NiAgZn4 in C2/m by r²SCAN → formation energy -0.09 eV/atom
HfTa5B4 in P4/m by r²SCAN → formation energy -0.66 eV/atom
Cd5S2Se3 in I-4m2 by PET-OMAD-S+D3(BJ) (machine-learned potential) → formation energy -0.55 eV/atom
Hf4TiSSe9 in P3m1 by r2SCAN+D3(BJ)-ATM → formation energy -1.52 eV/atom
Cs2Hg3S4 in Ibam by optB88-vdW → formation energy -0.67 eV/atom
Sc6Os6Ge3SiB2 in P-6 by r²SCAN → formation energy -0.74 eV/atom
InSn3Bi in P2_1/m by r2SCAN+rVV10 → formation energy 0.11 eV/atom
NiCrF7 in I4/m by r2SCAN+U+rVV10 → formation energy -2.23 eV/atom